optB86b-vdW predicts that Hf3Si2 (P4/mbm, #127) has a magnetic moment of 0.00 μB/formula unit.
MS-PBEl gives NbHf2TiO8 (Cmmm, #65) (remark: another spin order may be lower) a net magnetic moment per f.u. of 1.00 μ_B.
r2SCAN+rVV10 predicts that Zn4CuNdSr3Na2Si5 (R3m, #160) (remark: 4f moments left out) has a magnetic moment of 0.00 μB per formula unit.
r2SCAN+rVV10 gives K2Sn2O3 (R32) a magnetic moment of 0.00 μB per formula unit.
r2SCAN+rVV10 predicts that InZn4Na3F12 (Im-3, #204) has a total magnetic moment of 0.00 μB/formula unit.
r2SCAN predicts that RuY3Sr (P6_3/mmc, #194) has a total magnetic moment of 0.89 μB/formula unit.
PBE predicts that Os3ReSm2 (P6_3/mmc, #194) (remark: 4f moments left out) has a magnetic moment of 0.00 μB/formula unit.
r2SCAN gives Al5Ag2Li (R-3m, #166) a net moment per formula unit of 0.00 μB.
r2SCAN+rVV10 gives Hg2BaTe3 (P-62m, #189) a total spin moment per formula unit of 0.00 μB.
r2SCAN+rVV10 gives chalcopyrite CuGaSe2 (I-42d) a magnetic moment of 0.00 μB per formula unit.
PBE gives Cr4OTe3Cl4 (Pmm2, #25) (remark: another spin order may be lower) a magnetic moment of 12.77 μB/formula unit.
PBE gives PbRhHo (P-62m, #189) (remark: 4f moments left out) a magnetic moment per formula unit of 0.00 μB.